DFT results

| compound | space group | theory | vibrational entropy (50 K) [J/(mol K)] | vibrational entropy (100 K) [J/(mol K)] | vibrational entropy (200 K) [J/(mol K)] | vibrational entropy (298 K) [J/(mol K)] | vibrational entropy (600 K) [J/(mol K)] | vibrational entropy (1000 K) [J/(mol K)] |
|---|---|---|---|---|---|---|---|---|
| MgMnSiO5 | P-1 | r2SCAN+U | 4.0 | 20.0 | 66.4 | 112.0 | 221.6 | 316.0 |
| La<sub>3</sub>CoGaS<sub>7</sub> | P6<sub>3</sub> | r2SCAN meta-GGA | 42 | 130 | 281 | 386 | 587 | 738 |